DFT results

Compound & Space group & Case & Theory & Remark & Seebeck coefficient at 600 K and a carrier concentration of 1e+18 cm⁻³ [μV/K] & Seebeck coefficient at 600 K and a carrier concentration of 1e+19 cm⁻³ [μV/K] & Seebeck coefficient at 600 K and a carrier concentration of 1e+20 cm⁻³ [μV/K] & Seebeck coefficient at 600 K and a carrier concentration of 1e+21 cm⁻³ [μV/K] \\
\hline
Ca$_2$SrBN$_3$ & P4/mmm, #123 & holes & HSE06 + spin-orbit coupling & - & 637 & 440 & 247 & 77 \\
ZrF4 & P21/c & electrons & r2SCAN + spin-orbit coupling & - & -726 & -528 & -332 & -149 \\
chalcopyrite cadmium germanium diphosphide & I$\bar{4}$2d, #122 & n-type carriers & HSE06 + spin-orbit coupling & - & -349 & -197 & -169 & -93 \\
PdDySb & P6$_3$mc, #186 & n-type carriers & r2SCAN + spin-orbit coupling & The undoped crystal's own electrons and holes change the coefficient by 10 μV/K or more up to 10²¹ per cm³ at 300 K, up to 10²¹ at 600 K and up to 10²¹ at 900 K, and the second set's often at heavier doping and lower temperature too. Those values hang on the overlap, and on giving electrons and holes the same relaxation time. In the DFT code and without spin-orbit coupling, HSE06 gives these bands no gap & -10 & -11 & -26 & -70 \\
pyrochlore La2Ti2O7 & Fd-3m & holes & r2SCAN + spin-orbit coupling & - & 767 & 569 & 373 & 186 \\
copper(I) orthovanadate (Cu$_3$VO$_4$) & I$\bar{4}$2m, #121 & holes & r2SCAN + spin-orbit coupling & The undoped crystal's own electrons and holes change the coefficient by 10 μV/K or more up to 10²⁰ per cm³ at 600 K and up to 10²⁰ at 900 K, and the second set's often at heavier doping and lower temperature too. Those values, of which some even have their sign reversed, hang on the gap, and on giving electrons and holes the same relaxation time. r2SCAN usually makes a gap too narrow. HSE06 gives these bands a gap of 1.79 eV & -239 & 114 & 393 & 210 \\
Cs2NiF6 & Fm-3m & electrons & HSE06 + spin-orbit coupling & The electrons are so heavy that they may hop rather than move in bands, which the calculation assumes & -814 & -616 & -417 & -217 \\
La2O2(CO3) & Ama2 & electrons & r2SCAN + spin-orbit coupling & - & -694 & -496 & -300 & -116 \\